## Sc3Hf4Zr intermetallic (Pmm2)
r2SCAN meta-GGA results
unit cell volume: 182.3 Å³
number of formula units Z: 1